First-principles data

Formula, Space group, Functional, Remark, Result
orthorhombic GaSnSe3, "Cmc2_1, No. 36", r2SCAN+rVV10, -, average volume per atom 26.4 Å³ per atom
orthorhombic TaCrSi, "Pnma, No. 62", r²SCAN, -, ΔEf -0.45 eV per atom
α-BaZn2As2, -, r2SCAN+SOC, "The undoped crystal's own electrons and holes change the coefficient by 10 μV/K or more up to 10¹⁸ per cm³ at 600 K and up to 10¹⁹ at 900 K, and the second set's often at heavier doping and lower temperature too. Those values, of which some even have their sign reversed, hang on the gap, and on giving electrons and holes the same relaxation time. r2SCAN usually makes a gap too narrow. HSE06 gives these bands a gap of 0.72 eV", undoped thermopower S at 600 K with relaxation time inversely proportional to the DOS -140 μV K⁻¹; undoped thermopower S at 900 K with relaxation time inversely proportional to the DOS -155 μV K⁻¹
monoclinic Rb3PrEr2S6, "C2/m, No. 12", r2SCAN+rVV10, 4f levels left out, calculated bandgap energy 2.58 eV